Calculated properties

[DFT-r2SCAN] tetragonal gallium(III) antimonide (GaSb) in I4/mmm, #139: total spin moment = 0.00 μB per formula unit
[DFT-r2SCAN] monoclinic zirconium(IV) fluoride (ZrF4) in P21/c, #14: total spin moment = 0.00 μB per formula unit
[revPBE] tetragonal BaFe2ZrO6 in P4/mmm, #123 (remark: another spin order may be lower): total spin moment = 5.17 μB per formula unit
[DFT-r2SCAN] fluorite-type lutetium dihydride: total spin moment = 0.00 μB per formula unit
[DFT-r2SCAN] cubic Ba2CaOsO6 in Fm-3m, #225: total spin moment = 2.0 μB per formula unit
[DFT-r2SCAN] monoclinic Dy9Y6H4O15F11 in Cm, #8 (remark: 4f moments left out): total spin moment = 0.00 μB per formula unit
[DFT-PBE] tetragonal La5Ir2Sn in I4/mcm, #140: total spin moment = 0.00 μB per formula unit
[r2SCAN+rVV10] BaHf(BO3)2 in R-3: total spin moment = 0.00 μB per formula unit